First-principles data

Task: estimate the r2SCAN meta-GGA result for Cu3NdBa2O6 (space group P4/mmm, #123).
Answer: unit cell volume 180.5 Å³, number of formula units Z 1 and volume per atom 15.04 Å³

Task: estimate the r2SCAN meta-GGA result for Sn2Zn2Cu4SeS3Te4 (space group Cm, #8).
Answer: unit cell volume 782.8 Å³ and number of formula units Z 2

Task: estimate the DFT (PBEsol) result for GeSi3O8 (space group C2).
Answer: volume of the conventional unit cell 353.5 Å³ and number of formula units Z 2

Q: What does GFN1-xTB (tight binding) give for Ga2In2P3As (space group Cmm2, #35)?
A: The volume of the unit cell is 387.1 Å³ and the number of atoms in the cell is 16.

Q: What does DFT (PBEsol) give for α-RuP4 (space group P21/c)?
A: The unit-cell volume (10 atoms) is 151.8 Å³.

Q: What does SCAN give for Mo6As5P (space group P-62m, #189)?
A: The cell volume (12 atoms) is 187.0 Å³.

Q: What does HISS give for BaSc2O2 (space group I4/mmm)?
A: The unit-cell volume (10 atoms) is 244.3 Å³ and the volume per atom is 24.43 Å³.

Task: estimate the r²SCAN+U result for TiMnBiO5 (space group Pbam, #55).
Answer: cell volume (32 atoms) 389.1 Å³

Q: What does HSE12s give for Sc6CuAuAl4 (space group I4/mmm)?
A: The conventional cell volume (Z = 2) is 459.1 Å³.

Q: What does MACE-MPA-0 (machine-learned potential) give for Zr3Ti3CoSe2 (space group P-62m)?
A: The volume of the conventional unit cell is 156.1 Å³ and the number of atoms in the cell is 9.

Task: estimate the r2SCAN meta-GGA result for Ir4RuNb5 (space group P4/mmm, #123).
Answer: unit cell volume 158.2 Å³, number of atoms in the cell 10 and volume per atom 15.82 Å³

Task: estimate the DFT (PBEsol) result for bismuth oxysulfide (space group I4/mmm, #139).
Answer: volume of the unit cell 173.3 Å³ and number of atoms in the cell 10

Task: estimate the rVV10 result for cinnabar-type mercuric selenide.
Answer: volume of the conventional unit cell 165.3 Å³ and number of atoms in the cell 6

Task: estimate the r2SCAN meta-GGA result for Gd4B3C4 (space group P2/m, #10).
Answer: unit-cell volume 158.6 Å³ and number of atoms in the cell 11

Task: estimate the r2SCAN meta-GGA result for V6CN (space group P1, #1).
Answer: volume of the unit cell (Z = 1) 91.28 Å³

Task: estimate the PET-OMAD-S (machine-learned potential) result for Al3Ga2Sc3As8 (space group Cmm2, #35).
Answer: conventional cell volume (32 atoms) 788.0 Å³